SevenNet-0 (machine-learned potential) gives Lu4NO3 (space group Pm-3m, no. 221) (remark: without LO-TO splitting) a highest-frequency Γ mode without LO–TO splitting of 346 cm⁻¹. r2SCAN+rVV10 gives Bi3Sr (space group Pm-3m, no. 221) an interband part of Im ε(ω) at a photon energy of 3 eV of 6.2 and an interband part of Im ε(ω) at a photon energy of 5 eV of 4.2.